Calculated properties

K₂ZrGe₂O₇ (C2/c, No. 15); r²SCAN; dE_g/dP: 41.3 meV/GPa; calculated bandgap volume deformation potential α_V: -2.61 eV; calculated derivative of the smallest direct gap with respect to ln V: -3.59 eV; bulk modulus under hydrostatic loading: 63.1 GPa
SnWS4 (P2/m); HSE06; calculated band gap: 0.0 eV
Rb2HgMnBr6 (C2/m); r2SCAN+U+rVV10; convex hull distance ΔE_hull: 30 meV/atom; mass density: 4.82 g/cc; formation enthalpy with spin-orbit coupling: -1.335 eV per atom
ScZr₂ZnO (P4/mmm, No. 123); r²SCAN; V_zz(Sc): -2.89 ×10²¹ V/m²; EFG asymmetry parameter η at the Sc site: 0.00; magnitude of the Sc quadrupole coupling constant: 15.4 MHz; Sc NQR frequency ν_NQR (highest line): 3.29 MHz; V_zz(Zr): 4.79 ×10²¹ V/m²; EFG asymmetry parameter η at the Zr site: 0.40